First-principles data

At the r2SCAN+U level, Cs3Y3PuO8 (#166) shows a Pu 5f electron count per atom (filled states) of 4.8, an occupied Pu 5f band center relative to the valence band maximum of -1.20 eV, an O 2p electron count per atom (filled states) of 5.0 and an occupied O 2p band center relative to the valence band maximum of -2.34 eV.